DFT (PBEsol) predicts that In3ZnAg4La2 (Amm2) has a cell volume (Z = 2) of 458.9 Å³.
PET-OMat-S+D3(BJ) (machine-learned potential) gives MgAl2Se3S (Cm) a cell volume (14 atoms) of 330.8 Å³.
r2SCAN+rVV10 gives SnHg2S2Br2 (P2_1/c) a cell volume of 779.2 Å³ and a number of formula units Z of 4.
r2SCAN0 predicts that Sr2RaCl6 (Immm) has a cell volume (Z = 2) of 551.0 Å³ and a volume per atom of 30.61 Å³.
CHGNet 0.3.0 (machine-learned potential) gives V2Sr2O7 (C2/m) a cell volume (Z = 2) of 380.7 Å³.
MACE-MPA-0 (machine-learned potential) predicts that La2Au4Zn2AlGa (C222) has a cell volume (20 atoms) of 428.8 Å³.
r2SCAN meta-GGA gives ZnNiDy4 (F-43m) a cell volume (Z = 16) of 2297 Å³.
r2SCAN meta-GGA predicts that Sn9Rb4 (I4mm) has a cell volume (Z = 2) of 1095 Å³ and a volume per atom of 42.11 Å³.